Calculated properties

1. La2Mo3O12 (space group C2/c): r²SCAN vibrational free energy at 50 K 68 meV per atom, vibrational free energy at 100 K 65 meV per atom, vibrational free energy at 200 K 54 meV per atom, vibrational free energy at 298 K 34 meV per atom, vibrational free energy at 600 K -62 meV per atom, vibrational free energy at 1000 K -243 meV per atom